Calculated properties

- cadmium telluride CdTe, 1 GPa: r2SCAN (remark: doubtful: two programs disagree under PBEsol) mean linear thermal expansion coefficient at 300 K 4.254 10⁻⁶/K; vs expt.: CdTe (F-43m) at ambient pressure: linear thermal expansion coefficient 4.99 10⁻⁶/K